First-principles data

Within HISS+SOC, Sn<sub>3</sub>Si<sub>3</sub>N<sub>8</sub> (space group R-3m) is found to have a CBM effective mass of 0.29 m_e.
Ca<sub>2</sub>ScUO<sub>6</sub> (space group P2<sub>1</sub>/c) was studied in r²SCAN+U, where its local magnetic moment on U equals 0.89 μ_B.
Within DFT-r2SCAN, SrCu<sub>2</sub>S<sub>2</sub> (space group Pnma) is found to have a Frohlich constant for electrons of 0.732, a conduction-band polaron binding energy of 21 meV, a conduction-band polaron mass of 0.30 m_e, a Frohlich coupling strength for holes of 1.35, a binding energy E<sub>pol</sub> of a hole polaron of 39 meV and a polaron-renormalised hole mass of 1.0 m_e.
Within DFT-r2SCAN, amorphous Mg70Zn30 (remark: a learned potential made the glass; some cells are partly ordered; not converged) is found to have a Seebeck coefficient (300 K) of -0.3 uV/K.
KFeP<sub>2</sub>O<sub>7</sub> (potassium iron(III) diphosphate) (space group P2<sub>1</sub>/c) was studied in r²SCAN+U, where its Weiss temperature θ<sub>W</sub> equals -56 K.
Within DFT-r2SCAN, Pt/Ge(111) is found to have a specific interface energy γ<sub>i</sub> of -2.09 J m⁻².
Fe<sub>39</sub>Co<sub>31</sub>Cr<sub>10</sub>B<sub>20</sub> amorphous alloy (at.%) was studied in DFT-r2SCAN (remark: a learned potential made the glass), where its specific heat capacity in the harmonic approximation at 500 K equals 0.495 J/g·K and its specific heat capacity in the harmonic approximation at 600 K equals 0.503 J/g·K.
Rb<sub>3</sub>Lu(PO<sub>4</sub>)<sub>2</sub> (rubidium lutetium double phosphate) (space group P-3m1) was studied in DFT-r2SCAN, where its average Rb Bader charge equals 0.88 e, its average Lu Bader charge equals 2.31 e, its average P Bader charge equals 3.86 e and its average O Bader charge equals -1.58 e.